Simulation summary

With r2SCAN+D3(BJ), we obtain for Pt2VHfSe8 (P2/m, No. 10) (no spin) a density of states within about 0.4 eV of the Fermi energy of 0.403 states/eV per atom and a total energy referenced to the ferromagnetically initialised calculation of 405.7 meV per V atom. Calculations on Mg5CrNi2O8 (P4/mmm) with MS-B86bl yield a density of states within about 0.4 eV of the Fermi energy of 0.157 states/eV per atom, a DOS spin polarization near E_F of -53.72 % and a largest single-site spin moment (m_max) of 3.417 μ_B. With HISS, we obtain for NiPtAu8 (P4/m) (remark: doubtful: the average over energy may be far from the value at the Fermi level itself, and can even change the other way) a density of states within about 0.4 eV of the Fermi energy of 0.309 states/eV per atom. Calculations on a neutral Pd-on-Ni antisite in PdNi2Si2 (P4/mbm) (30-atom cell) with DFT (r2SCAN) yield a density of states within about 0.4 eV of the Fermi energy of 0.162 states/eV per atom. With r2SCAN+rVV10, we obtain for ordered NbS0.75Se1.25 (P3m1, No. 156) a density of states within about 0.4 eV of the Fermi energy of 0.703 states/eV per atom. Calculations on MoP (P-6m2) with AM05 yield a density of states within about 0.4 eV of the Fermi energy of 0.415 states/eV per atom. With AM05, we obtain for ordered Ba0.5Sr0.5Hg2 (F-43m, No. 216) a density of states within about 0.4 eV of the Fermi energy of 0.687 states/eV per atom. Calculations on chlorine incorporated on the oxygen sublattice (next to 2 Bi and 2 In) in BiIn2O5 (C2/c, No. 15) (1 in 20) with HISS (remark: doubtful: the average over energy may be far from the value at the Fermi level itself, and can even change the other way) yield a density of states within about 0.4 eV of the Fermi energy of 0.068 states/eV per atom. Calculations on a neutral Fe vacancy in Fe3C (P6322) (24-atom cell) with DFT (r2SCAN) yield a density of states within about 0.4 eV of the Fermi energy of 0.589 states/eV per atom, a DOS spin polarization near E_F of -47.58 %, a total spin moment per cell of 40.31 μ_B and a largest single-site spin moment (m_max) of 2.510 μ_B. Calculations on bismuth incorporated on the tin sublattice (site 1 of 3) in Sn5Pd (Fmmm, No. 69) (1 in 20) with LDA (VWN) yield a density of states within about 0.4 eV of the Fermi energy of 0.443 states/eV per atom. With WC, we obtain for In3AsSb2 (F222, No. 22) a density of states within about 0.4 eV of the Fermi energy of 0.416 states/eV per atom. With MS1, we obtain for Sc4As3Te (Cmmm, No. 65) a density of states within about 0.4 eV of the Fermi energy of 0.283 states/eV per atom.